DFT results

Y₄CSe (P2/m, no. 10) by r2SCAN → number of electrons per f.u. not assigned to any atom 0.14
ordered Mg₀.₅Hg₀.₅SnAs₂ (I4̄, no. 82), point defect Hᵢ by r2SCAN+rVV10 with HSE06 band edges → donor level (+1/0) above Ev 0.45 eV, donor level (+1/0) below Ec 0.00 eV
amorphous Si82Mg18 oxynitride with 14% N by r2SCAN+rVV10 (remark: a learned potential made the glass) → ρ 2.545 g/cm^3, Young's modulus (Y) 94.951 GPa, mean coordination of the cations 4.091, average bond length 1.721 Å, ΔEf -2.654 eV atom⁻¹
Tb₃Pt₂Ga₉ (Immm, no. 71) by r2SCAN → color coordinate L* 79, redness (a*) 1, color parameter b* 0.00, C*ab 1
SrCaMnGaO₅ (C2, no. 5) by r2SCAN+SOC → magnetocrystalline anisotropy constant 0.98 MJ/m³, magnetic anisotropy energy (MAE) 0.70 meV per magnetic atom
indium tribromide (C2/m, no. 12), for T = 600 K by r2SCAN+rVV10 → a-axis phonon thermal conductivity κph 1.0 W/m·K, b-direction phonon thermal conductivity kph 0.96 W/m·K, κph ∥ c 0.39 W/m·K
Eu₂AuGe₃ (Fmmm, no. 69), (111) face, terminated by AuGe over 2 Eu by r2SCAN → surface energy σ 0.8 J/m2
Zn₄Sn₄PNAs₆ (P1, no. 1) by BEEF-vdW (remark: doubtful: it includes the strain energy of another functional's geometry) → formation enthalpy -0.1 eV atom⁻¹
Si₂CO₆ (C2, no. 5), +1.5% isotropic strain within the (001) plane by PET-OMat-S (machine-learned potential) → E_strained − E_unstrained 2.467 meV atom⁻¹, mean biaxial stress (tension positive) 2.371 GPa
V₃Mn₅Si₁₆ (C2/m, no. 12), (100) face by r2SCAN → surface energy σ 1.7 J/m2
Ac₂TlIn (Fm3̄m, no. 225) by r2SCAN → unscreened free-electron (Drude) plasma energy 4.06 eV, lowest plasmon energy ħω_pl 10.45 eV, quasi-static Q_LSPR (−ε1/ε2) at 633 nm 0.61, solar absorptance of an opaque sample 35 %, visible light transmittance of a 10 nm film 24 %, interband ε2 averaged over 800–2500 nm 41
Hf₃Zr₃AlSb₂ (P6̄2m, no. 189) by r2SCAN → average partial charge on hafnium by Bader partitioning 0.85 e, average partial charge on zirconium by Bader partitioning 0.91 e, average partial charge on aluminum by Bader partitioning -1.53 e, average partial charge on antimony by Bader partitioning -1.87 e